Simulation summary

When tetragonal Sr5Zn2Sn (I4/mcm) is calculated with r2SCAN meta-GGA, the number of electrons outside the atoms per formula unit is 0.06.
When hexagonal Sc10Ga3Ge3 (P-62m) is calculated with r2SCAN meta-GGA, the number of electrons outside the atoms per formula unit is 0.11.
We ran r2SCAN meta-GGA on tetragonal Hf2Cd (I4/mmm) and found that its number of electrons outside the atoms per formula unit is 0.19.
When tetragonal Sr8Ag (I4/mmm) is calculated with r2SCAN meta-GGA, the number of electrons outside the atoms per formula unit is 0.25.
When orthorhombic Sc5As3 (Pnma) is calculated with r2SCAN meta-GGA, the number of electrons outside the atoms per formula unit is 0.28.
When cubic Er4RhIn (F-43m) is calculated with r2SCAN meta-GGA, the number of electrons outside the atoms per formula unit is 0.02.
When orthorhombic Sr5In2N4 (Cmce) is calculated with r2SCAN meta-GGA, the number of electrons outside the atoms per formula unit is 0.15.